| compound | symmetry | system | method | result |
|---|---|---|---|---|
| HfSb | P63/mmc | - | r²SCAN | shear modulus 48 GPa; elastic modulus (E) 126 GPa |
| ordered W0.75Mo0.25Se2 | P-6m2 | - | r2SCAN+rVV10 | max. principal κL (300 K, BTE, r2SCAN) 53.89 W/(m K) |
| ordered In0.5Al1.5NP | P3m1 | using the GaAl3N2P2 cell parameters | MACE-MPA-0 (machine-learned potential) | lowest zone-center optical phonon frequency (negative if imaginary) 62.03 cm-1 |
| Sn2Pd3P | Cmc21 | - | r²SCAN | electric field gradient (EFG) Vzz at tin nuclei 17.6 ×10²¹ V/m²; asymmetry parameter η of the Sn EFG tensor 0.83; electric field gradient (EFG) Vzz at phosphorus nuclei -2.83 ×10²¹ V/m²; asymmetry parameter η of the P EFG tensor 0.95 |